DFT results

[r2SCAN] Y8C3NS4 (R-3m): shear modulus = 82.6 GPa, Young's modulus = 200 GPa, Poisson ratio = 0.21, density = 4.95 g/cm³, hydrostatic bulk modulus = 115 GPa, universal anisotropy index = 0.13
[PBEsol] Pt3Zn (I4/mmm): energy of formation = -0.26 eV/atom
[r2SCAN] LaPd3Zn9 (C2/m): unscreened plasma energy of free electrons = 4.47 eV, least unscreened plasma energy over polarisations = 4.18 eV, lowest plasmon = 12.16 eV, plasmonic quality −ε1/ε2 at 633 nm = 0.76, sunlight absorbed by an opaque piece = 29 %, daylight through a 10 nm film = 30 %
[r2SCAN] SrHgF5 (C2/c): energy above hull = 62 meV/atom, cohesive energy = 3.43 eV/atom, density = 4.81 g/cm³, formation energy with spin-orbit coupling = -2.489 eV/atom
[r2SCAN] C4H2N2O4 (P2_12_12_1): r2SCAN gap without the coupling = 1.90 eV
[WC] Zr8N3O2 (C2/m): density of states within about 0.4 eV of the Fermi level = 0.531 states/eV per atom
[HSE06] C14H11CsO4 (C2/c): calculated layer band gap = 4.76 eV
[r2SCAN with HSE06 band edges] CrB/AlN (0001) interface (remark: this method failed its lab check): electron barrier = 2.65 eV, hole barrier = 2.96 eV
[r2SCAN+rVV10] C16H10F8I2O3S (P-1): mean Bader basin volume (C) = 8.6 Å³, mean Bader basin volume (H) = 5.5 Å³, mean Bader basin volume (O) = 15.5 Å³, mean Bader basin volume (S) = 15.8 Å³, mean Bader basin volume (I) = 42.2 Å³, mean Bader basin volume (F) = 15.2 Å³
[r2SCAN+U] Na2NpBr6 (P4_2/mnm): energy above hull = 0.0 meV/atom, density = 4.18 g/cm³
[MACE-MPA-0 (machine-learned potential)] BiSbIn2O6 (Pmn2_1): bulk modulus = 117 GPa
[HSE06] RbInP2O7(110) (P2_1/c), top layer O, then a half layer of Rb2O2 and Rb, from the bulk band edges: surface ionization energy = 7.88 eV
[r2SCAN] Fe3C (P6322): unscreened plasma energy of free electrons = 3.73 eV, least unscreened plasma energy over polarisations = 3.44 eV, lowest plasmon = 10.67 eV, sunlight absorbed by an opaque piece = 43 %, daylight through a 10 nm film = 21 %, width of hyperbolic range = 0.00 eV
[r2SCAN] Cu2AuIn4 (R-3m): permittivity at 633 nm (ε1) = -20, permittivity at 633 nm (ε2) = 20
[HSE06 + spin-orbit coupling] InAlS3 (Cmc21), electrons: Seebeck coefficient at 600 K (doping 1e+18 per cm³) = -467 μV/K, Seebeck coefficient at 600 K (doping 1e+19 per cm³) = -276 μV/K, Seebeck coefficient at 600 K (doping 1e+20 per cm³) = -138 μV/K, Seebeck coefficient at 600 K (doping 1e+21 per cm³) = -101 μV/K
[r2SCAN+rVV10] CsInAl2Cl8 (R-3): hole mass (in the ab plane) = 8.7 m_e, hole mass (along c) = 30 m_e